## Ba-Sr-Mg compound Ba5SrMg6 (Immm, No. 71)
DFT (r2SCAN) results
interband ε2 at 0.5 eV: 53
interband ε2 at 0.75 eV: 36
interband ε2 at 1 eV: 16
interband ε2 at 1.25 eV: 9.5
interband ε2 at 1.5 eV: 9.6
interband ε2 at 2 eV: 13

## Pd-Pt-Zn compound Pd4Pt4Zn (I4/mmm, No. 139)
DFT (r2SCAN) results
interband ε2 at 0.5 eV: 122
interband ε2 at 0.75 eV: 70
interband ε2 at 1 eV: 48
interband ε2 at 1.25 eV: 35
interband ε2 at 1.5 eV: 29
interband ε2 at 2 eV: 20

## Ca-Pd-Bi compound CaPd7Bi2 (I4/mmm, No. 139)
DFT (r2SCAN) results
interband ε2 at 0.5 eV: 47
interband ε2 at 0.75 eV: 61
interband ε2 at 1 eV: 40
interband ε2 at 1.25 eV: 29
interband ε2 at 1.5 eV: 21
interband ε2 at 2 eV: 23

## calcium iridium telluride Ca6IrTe2 (P-62m, No. 189)
r²SCAN+rVV10 results
interband ε2 at 3 eV: 6.4
interband ε2 at 5 eV: 7.7

## Ca-Ni-Sn compound CaNiSn2 (Cmcm, No. 63)
DFT (r2SCAN) results
interband ε2 at 0.5 eV: 31
interband ε2 at 0.75 eV: 27
interband ε2 at 1 eV: 20
interband ε2 at 1.25 eV: 19
interband ε2 at 1.5 eV: 18
interband ε2 at 2 eV: 18

## KNaAsSe3 (Cmcm, No. 63)
r²SCAN+rVV10 results
interband ε2 at 0.5 eV: 0.00
interband ε2 at 0.75 eV: 0.09
interband ε2 at 1 eV: 0.63
interband ε2 at 1.25 eV: 0.63
interband ε2 at 1.5 eV: 0.53
interband ε2 at 2 eV: 1.1

## La-Co-Al compound La4Co3Al16 (P4/mmm, No. 123)
DFT (r2SCAN) results
interband ε2 at 0.5 eV: 34
interband ε2 at 0.75 eV: 36
interband ε2 at 1 eV: 39
interband ε2 at 1.25 eV: 33
interband ε2 at 1.5 eV: 27
interband ε2 at 2 eV: 26

## Ca6Au5 (Immm)
DFT (r2SCAN) results
interband ε2 at 0.5 eV: 107
interband ε2 at 0.75 eV: 52
interband ε2 at 1 eV: 24
interband ε2 at 1.25 eV: 15
interband ε2 at 1.5 eV: 8.1
interband ε2 at 2 eV: 2.9

## cerium yttrium nitride CeY2N3 (P-3m1, No. 164)
DFT (r2SCAN) results
interband ε2 at 3 eV: 5.6
interband ε2 at 5 eV: 4.1

## Ca2IrZn (Amm2)
DFT (r2SCAN) results
interband ε2 at 3 eV: 9.2
interband ε2 at 5 eV: 3.9

## Ni-In-Ga compound NiInGa4 (P21/m, No. 11)
DFT (r2SCAN) results
interband ε2 at 0.5 eV: 117
interband ε2 at 0.75 eV: 98
interband ε2 at 1 eV: 79
interband ε2 at 1.25 eV: 59
interband ε2 at 1.5 eV: 45
interband ε2 at 2 eV: 28

## palladium silver selenide Pd3Ag2Se2 (C2/m, No. 12)
DFT (r2SCAN) results
interband ε2 at 0.5 eV: 55
interband ε2 at 0.75 eV: 38
interband ε2 at 1 eV: 32
interband ε2 at 1.25 eV: 26
interband ε2 at 1.5 eV: 20
interband ε2 at 2 eV: 13